DFT results

Task: estimate the r2SCAN with HSE06 band edges result for a bismuth interstitial (Bi_i) in BiLaO4 [C2/c] (chemical potential limit: equilibrium with host decomposition phases) (remark: further charges may be stable).
Answer: formation energy with Fermi level at valence band top (charge +3) -1.97 eV and formation energy with Fermi level at valence band top (charge +1) 1.82 eV